Simulation summary

Calculations on Zn$_3$CdSTe$_3$ (#38) with LDA yield a unit cell volume of 427.7 Å³, a number of formula units Z of 2 and a volume per atom of 26.73 Å³.
Calculations on Cd2Zn3O5 (R3m) with GGA-PBEsol yield a unit cell volume (hexagonal axes, 30 atoms) of 400.6 Å³.
Calculations on Zr$_3$N$_2$ (#166) with r²SCAN yield a unit cell volume (hexagonal axes, Z = 3) of 218.4 Å³.
With GGA-PBEsol, we obtain for GaAl$_3$B$_2$N$_6$ (#1) a unit cell volume (12 atoms) of 106.3 Å³ and a volume per atom of 8.856 Å³.